Calculated properties

Task: estimate the RPBE result for hcp Tb [P6_3/mmc] (remark: 4f moments left out).
Answer: spin moment per Tb atom 0.00 μ_B
Measurements on Tb (P63/mmc) find an ordered moment of 9.5 μB (hcp, for Tb, neutron diffraction).